{"compound": "AlFeCrHf", "space_group": "F-43m, No. 216", "method": "r²SCAN", "computed direct band gap deformation potential ∂Eg,dir/∂ln V [eV]": 1.25, "logarithmic volume derivative of the magnetic moment": 1.38, "bulk modulus (K) [GPa]": 131}
{"compound": "In3BiS6", "space_group": "P21/m, No. 11", "method": "r²SCAN+rVV10", "computed direct band gap deformation potential ∂Eg,dir/∂ln V [eV]": 1.52, "bulk modulus (K) [GPa]": 31.9}
{"compound": "Cr2NbV3P6O24", "space_group": "P1, No. 1", "method": "r²SCAN+U", "computed direct band gap deformation potential ∂Eg,dir/∂ln V [eV]": 7.52, "logarithmic volume derivative of the magnetic moment": 0.17, "bulk modulus (K) [GPa]": 133}
{"compound": "SnIrMgSc", "space_group": "F-43m, No. 216", "method": "r²SCAN", "computed direct band gap deformation potential ∂Eg,dir/∂ln V [eV]": -3.38, "bulk modulus (K) [GPa]": 128}
{"compound": "wurtzite AlAs", "space_group": "P63mc", "method": "r²SCAN", "computed direct band gap deformation potential ∂Eg,dir/∂ln V [eV]": -3.76, "bulk modulus (K) [GPa]": 75.8, "measured": "AlAs (F-43m): bulk modulus 77.2 GPa"}